According to AMSET (r2SCAN's bands fitted to HSE06's, with spin-orbit coupling), Be2GeO4 (space group I-42d) (temperature: 900, bands: hse06, carriers: electrons, doping: 19) has an AMSET-calculated electron mobility μe at 900 K of 10 cm2/V·s, an AMSET electron mobility along the second-best axis at 900 K of 10 cm2/V·s, a POP share of the total electron scattering rate at 900 K (pure crystal) of 99 %, an electron POP scattering rate at 900 K (undoped crystal) of 336.1 per ps, a μe (n = 10¹⁹ cm⁻³, 900 K, AMSET) of 14 cm2/V·s and a σ (AMSET, ne = 10¹⁹ cm⁻³, T = 900 K) of 22 S/cm.